[r2SCAN+rVV10] Ba5SnTe6 (space group C2/m): convex hull distance ΔE_hull = 37 meV per atom, atomisation energy per atom = 4.24 eV per atom, calculated density = 5.26 g/cm^3, energy of formation including the spin-orbit interaction = -1.764 eV per atom
[r2SCAN+rVV10] K2SrPbCl6 (space group P21/c): convex hull distance ΔE_hull = 40 meV per atom, atomisation energy per atom = 3.69 eV per atom, calculated density = 3.16 g/cm^3, energy of formation including the spin-orbit interaction = -2.177 eV per atom
[r2SCAN+rVV10] WAs₂O₈ (space group No. 12): convex hull distance ΔE_hull = 69 meV per atom, atomisation energy per atom = 4.97 eV per atom, calculated density = 5.31 g/cm^3, energy of formation including the spin-orbit interaction = -1.576 eV per atom
[r2SCAN+rVV10] Bi(HF)(BF₄)₂F (space group No. 11): convex hull distance ΔE_hull = 0.0 meV per atom, atomisation energy per atom = 4.65 eV per atom, calculated density = 4.30 g/cm^3, energy of formation including the spin-orbit interaction = -2.724 eV per atom
[r2SCAN+rVV10] cesium sodium telluride (CsNaTe) (space group No. 129): convex hull distance ΔE_hull = 0.0 meV per atom, atomisation energy per atom = 2.71 eV per atom, calculated density = 3.97 g/cm^3, energy of formation including the spin-orbit interaction = -1.237 eV per atom
[r2SCAN+rVV10] Cs₃Nb₂AsSe₁₁ (space group No. 9): convex hull distance ΔE_hull = 0.0 meV per atom, atomisation energy per atom = 3.76 eV per atom, calculated density = 4.78 g/cm^3
[r2SCAN+U+rVV10] TiBr₂Cl (space group No. 38): convex hull distance ΔE_hull = 27 meV per atom, calculated density = 3.64 g/cm^3
[r2SCAN+rVV10] francium lithium iodide (FrLiI₂) (space group No. 129): convex hull distance ΔE_hull = 7 meV per atom, calculated density = 4.84 g/cm^3, energy of formation including the spin-orbit interaction = -1.535 eV per atom
[r2SCAN+U+rVV10] calcium manganese chloride (Ca₅MnCl₁₂) (space group No. 12): convex hull distance ΔE_hull = 33 meV per atom, calculated density = 2.36 g/cm^3
[r2SCAN] strontium phosphide (SrP₅) (space group No. 4): convex hull distance ΔE_hull = 55 meV per atom, atomisation energy per atom = 3.61 eV per atom, calculated density = 2.89 g/cm^3
[r2SCAN] CsBa(CO₃)F (space group No. 187): convex hull distance ΔE_hull = 6 meV per atom, atomisation energy per atom = 5.40 eV per atom, calculated density = 4.18 g/cm^3
[r2SCAN+U] barium plutonium chloride (BaPu₂Cl₈) (space group No. 8): convex hull distance ΔE_hull = 16 meV per atom, calculated density = 5.20 g/cm^3